Crystal & Symmetry & Method & ΔE$_{hull}$ [meV atom⁻¹] & Cohesive energy per atom [eV per atom] & Electronic density of states at the Fermi level N(E$_F$) [per eV per atom] & Band value of the electronic specific heat coefficient [mJ/(mol K²)] & Mass per unit volume [g/cm³] \\
\hline
Fe1 Li1 N2 Na2 & Ibam & r2SCAN+rVV10 & 53 & 3.32 & 0.31 & 4.38 & 2.40 \\